First-principles data

Q: What does r2SCAN give for Re4Os4Ge3Si10(001) surface [C2/c, no. 15] (remark: may be polar)?
A: The surface energy γ is 2.00 J m-2.

Task: estimate the r2SCAN result for ZrWMn [Imma].
Answer: elastic tensor component C44 62.7 GPa, elastic tensor component C55 77.3 GPa and elastic tensor component C66 71.3 GPa

Task: estimate the r2SCAN result for SrCa3La2Sb2O12(1-11) surface [P1, no. 1].
Answer: surface energy γ 1.32 J m-2

Q: What does PET-OMAD-S (machine-learned potential) give for GaAl4PAs4 [R3m, no. 160] (+3.38% shear deformation between [1-100] and [11-20])?
A: The elastic strain energy is 3.264 meV atom⁻¹ and the shear stress is 1.386 GPa.

Task: estimate the r2SCAN with HSE06 band edges result for Li_Mg in periclase (magnesium monoxide) (remark: further charges may be stable).
Answer: unpaired-spin count for q = 0 1 and unpaired-spin count for q = -1 0.00

Q: What does r2SCAN give for RbCu(CO3)2 [R-3, no. 148]?
A: The theoretical E_gap is 1.09 eV.

Q: What does r2SCAN give for fergusonite dysprosium orthoniobate (temp. 600 K)?
A: The median heat-carrier MFP is 7.6 nm, the median vg (heat carriers) is 2.8 km/s and the median phonon lifetime (heat-carrying modes) is 2.3 ps.

Q: What does r2SCAN+rVV10 give for I41md NbP(101) on P21/c As2Se3(010) (remark: this method failed a lab check: work of separation)?
A: The work of separation W_sep is 1.95 J m-2.

Q: What does r2SCAN+U give for YbCrF6 [R-3, no. 148]?
A: The volume per atom is 14.5 Å^3/atom.

Q: What does r2SCAN give for Y3Pt2Si4 [C2/m]?
A: The maximum ρλ over the transport axes is 35.8 ×10⁻¹⁶ Ω m².

Q: What does HSE06 give for AgCuIn2S4 [I-42m, no. 121]?
A: The lowest photon energy hν with α ≥ 10 μm⁻¹ is 2.954 eV, the R at 589 nm is 19.27 %, the index of refraction at 589 nm is 2.548, the extinction coefficient k at 589 nm is 0.195, the index of refraction at 193 nm is 2.444 and the extinction coefficient k at 193 nm is 1.273.

Q: What does r2SCAN shifted to the HSE06 gap give for BaGaO(BO3) [Pccn, no. 56]?
A: The long-wavelength refractive index is 1.65, the electronic dielectric constant is 2.73, the index of refraction at 589 nm is 1.67, the Δn (long-wavelength limit) is 0.048, the birefringence at 589 nm is 0.050 and the Abbe value is 56.

Q: What does r2SCAN+rVV10 give for UHfSe4 [C2/m, no. 12]?
A: The Vzz(Hf) is -6.99 ×10²¹ V/m², the asymmetry parameter of the electric field gradient at Hf is 0.35, the magnitude of the Hf quadrupole coupling constant is 570 MHz and the highest pure quadrupole resonance frequency of hafnium is 121 MHz.

Task: estimate the r2SCAN result for CdC7H2O6·3H2O [P1, no. 1].
Answer: electron Fröhlich parameter αe 7.31, hole Fröhlich parameter αh 6.01 and average ħω_LO 44 meV

Q: What does r2SCAN+rVV10 shifted to the HSE06 gap give for Ba2SiSe4 [P21/m]?
A: The long-wavelength refractive index is 2.32, the electronic dielectric constant is 5.36, the index of refraction at 589 nm is 2.43, the Δn (long-wavelength limit) is 0.052, the birefringence at 589 nm is 0.060 and the Abbe value is 15.

Q: What does r2SCAN+rVV10 give for Sr2BiAs2 [P4/mbm, no. 127]?
A: The Fermi-level density of states g(EF) in the presence of SOC is 0.60 per eV per atom.